| Compound | Symmetry | Case | Theory | Remark | Result |
|---|---|---|---|---|---|
| melt-quenched amorphous In–Ga–Zn–O (16.7 at.% In, 16.7 at.% Ga, 8.3 at.% Zn and 58.3 at.% O) | - | - | r2SCAN+rVV10 | a learned potential made the glass | density 6.03 g/cm³ |
| GeVF5 | C2/c | - | r2SCAN+U | - | mean spins with what they induce (V) 2 μB |
| tetragonal Au3MgSn4Sr2 | P-4m2 | - | r2SCAN meta-GGA | - | field gradient Vzz (Sr) 3.21 ×10²¹ V/m²; field gradient's asymmetry (Sr) 0.20; quadrupole coupling size (Sr) 23.7 MHz; highest NQR line (Sr) 3.94 MHz; field gradient Vzz (Mg) -0.94 ×10²¹ V/m²; field gradient's asymmetry (Mg) 0.00 |
| Ti5V7 | P-3m1 | - | r2SCAN meta-GGA | - | net moment 0.00 μB per atom |
| orthorhombic C2Cr3 | Cmcm | (1 3 0) surface | r2SCAN meta-GGA | - | work function 4.64 eV |
| VSe2 | - | sheet | DFT (PBEsol) | - | lattice constant a 3.273 Å; height between the outermost atoms 3.184 Å |
| tetragonal Co5Cu2V | I4/mmm | - | DFT (PBEsol) | doubtful | volume 10.7 Å³ per atom |
| orthorhombic Hf3IrNi2 | Cmmm | - | r2SCAN meta-GGA | - | states at the Fermi level per eV per atom of its element (Hf 5d) 0.62; states at the Fermi level per eV per atom of its element (Ni 3d) 0.41; states at the Fermi level per eV per atom of its element (Ir 5d) 0.50 |